DFT-HSE06 predicts that Nb on Si's site in Be2Si2AsP3 (space group C2) has a transition level above valence band (+1/0) of 0.47 eV, a transition level below conduction band (+1/0) of 1.21 eV, a transition level above valence band (0/-1) of 1.39 eV and a transition level below conduction band (0/-1) of 0.29 eV.
DFT-HSE06 predicts that the N(Se) defect in monoclinic Cu2MgSiSe3S (space group Cm) (site 4b, x/a = 0.12, y/b = 0.23, z/c = 0.74) (remark: further charges may be stable) has a transition level above valence band (0/-1) of 0.47 eV and a transition level below conduction band (0/-1) of 1.75 eV.